First-principles data

According to r2SCAN+rVV10, triclinic C18H20N4NiO6 (space group P-1) has a dNN(H–O) of 0.98 angstrom, a dNN(N–H) of 1.02 angstrom, a dNN(H–C) of 1.08 angstrom, a dNN(C–O) of 1.25 angstrom, a dNN(N–C) of 1.32 angstrom and a dNN(N–Ni) of 2.04 angstrom.